DFT results

BiLaO2Te in No. 63 by r2SCAN => cell volume (Z = 4) 427.2 Å³
Mn7As8 in No. 225 by r2SCAN => volume of the conventional unit cell 1104 Å³, number of atoms in the cell 60, volume per atom 18.40 Å³
CuNa4CsO2Se in No. 123 by mBEEF => unit-cell volume 212.4 Å³, number of formula units Z 1
Pd6AgAu3Sn2 in Cm by PET-MAD-S 1.6 (machine-learned potential) => unit cell volume 400.4 Å³, number of formula units Z 2
TaWN2 in No. 164 by PBE => cell volume 42.12 Å³, number of formula units Z 1
TiV2B2 in Cmmm by r2SCAN => cell volume V 207.6 Å³, number of formula units Z 4
HfSiCSn in No. 156 by PBE => unit cell volume (Z = 2) 146.2 Å³
GaZnPS in No. 31 by r2SCAN => cell volume (Z = 4) 319.0 Å³, volume per atom 19.94 Å³